First-principles data

compound; symmetry; case; method; result; observed
orthorhombic As4Ba2Sr; Fdd2; H interstitial defect; HSE06 hybrid DFT; "trap level Et − Ev (+1/-1) 0.74 eV; trap depth Ec − Et (+1/-1) 0.44 eV"; -
monoclinic KSc3Te5; C2/m; -; r2SCAN+rVV10; calculated band gap 0.7 eV; -
cubic triiron aluminide; Fm-3m; -; TM; net magnetic moment μ 1.5 μB per atom; saturation moment per atom = 1.3 μB
rhombohedral LiS3SeSn2; R-3m; -; r2SCAN meta-GGA; "electric field gradient Vzz at S -5.76 ×10²¹ V/m²; sulfur electric field gradient (EFG) asymmetry parameter 0.74; magnitude of the S quadrupole coupling constant 9.66 MHz; maximum sulfur nuclear quadrupole resonance (NQR) frequency 5.25 MHz"; -
La3Si6N11; P4bm; holes; HSE06 + spin-orbit coupling; "thermopower S with 1e+18 carriers/cm³ at 300 K 543 uV/K; thermopower S with 1e+19 carriers/cm³ at 300 K 346 uV/K; thermopower S with 1e+20 carriers/cm³ at 300 K 162 uV/K; thermopower S with 1e+21 carriers/cm³ at 300 K 40 uV/K"; -
rhombohedral Ag4InS8Y3; R-3m; -; r2SCAN+rVV10; "shear modulus 16.1 GPa; modulus of elasticity in tension 45.1 GPa; Poisson's ratio σ 0.40; volumetric mass density 5.34 g/cm^3; bulk modulus B 73.5 GPa; elastic anisotropy index Aᵁ 4.8"; -
orthorhombic Au2La5Rh; Pbam; -; r2SCAN meta-GGA; "shear modulus 14.0 GPa; modulus of elasticity in tension 38.3 GPa; Poisson's ratio σ 0.37; volumetric mass density 8.27 g/cm^3; bulk modulus B 47.1 GPa; elastic anisotropy index Aᵁ 0.15"; -
rhombohedral CeIr3; R-3m; -; r2SCAN meta-GGA; formation enthalpy -0.7 eV atom⁻¹; -